Computed values

Compound; Space group; Functional; Result
Rb2CuRhF6; Fm-3m; r2SCAN; "cell volume V 574.5 Å³; number of atoms in the cell 40; volume per atom 14.36 Å³"
Cd2SeS; P3m1; Stillinger-Weber (force field); "conventional cell volume 104.9 Å³; number of formula units Z 1"
GdCoC2; Cc; PET-OMat-S (machine-learned potential); "conventional cell volume (Z = 4) 199.8 Å³; volume per atom 12.49 Å³"
HfZrN2; P4/mmm; RPBE; "cell volume 48.33 Å³; number of formula units Z 1; volume per atom 12.08 Å³"